Formula  Space group  Case  Method  Density of electronic states g(E) within roughly 0.2 eV on either side of the Fermi level [states/eV per atom]
LuB2C2  P4/mbm  same cell size and shape as YB2C2  r²SCAN  0.173
Ge5Si2C  P3m1  -  GFN1-xTB (tight binding)  0.175